Computed values

orthorhombic NiTiP [Pnma] | r2SCAN | ω_p (E ∥ a): 2.6 eV | plasma energy ħω_p in the b direction: 1.9 eV | plasma energy along the c axis: 2.1 eV
AgInSe2 [R-3m], (11-20) surface, 9.9 Å film | HSE06 (remark: doubtful) | surface electron affinity: 4.75 eV
AlB2-type YB₂ | r2SCAN | degree of current spin polarization (negative when minority-spin dominated): 0.00 % | ħω_p (minimum over directions): 4.78 eV | free-carrier plasma frequency along the direction where it is highest: 5.40 eV | resistivity–mean free path product: 12.2 10⁻¹⁶ Ω m² | product of bulk resistivity and mean free path along the most favourable axis: 11.1 10⁻¹⁶ Ω m² | resistivity times electron mean free path along the axis where the product is largest: 15.1 10⁻¹⁶ Ω m²
tetragonal YbB₄ [P4/mbm] | r2SCAN | shear modulus: 136 GPa | E: 320 GPa | ν: 0.17 | D_calc: 7.15 g/cm^3 | bulk modulus of elasticity: 163 GPa | elastic anisotropy index Aᵁ: 0.50; vs experimental value: density = 7.24 g/cm³ (tetragonal, theoretical (X-ray) density)
monoclinic Ni₃MnP₄O₁₆ [Pm] | r²SCAN+U | atomic volume: 10.6 Å3/atom
orthorhombic Al₂CaBa₂Ge₂ [Immm] | r2SCAN | imaginary dielectric function ε_2 (interband only) at 3 eV: 14 | imaginary dielectric function ε_2 (interband only) at 5 eV: 6.1
tetragonal PdRh₂Ge₂ [P4/mbm] | HSE06 | theoretical energy band gap: 0.00 eV
tetragonal AlNd₂O₃N [I4mm] | r2SCAN (remark: without LO-TO splitting) | maximum zone-center phonon frequency (no LO-TO splitting): 711 cm-1
monoclinic PuBeBaN₃ [P2₁/m] | HSE06 | theoretical E_g^dir: 1.37 eV
monoclinic Zn₃HgRb₂F₁₂ [P2₁/m] | r2SCAN | E_form: -2.29 eV/atom
orthorhombic Pd₈La₂As [Amm2] | r2SCAN | bulk modulus B: 125 GPa
L12 CrPt3 [Pm-3m], Cu substituting for Cr, 1 in 8 | SCAN+rVV10 (remark: doubtful: it includes the strain energy of another functional's geometry) | substitutional energy: 0.88 eV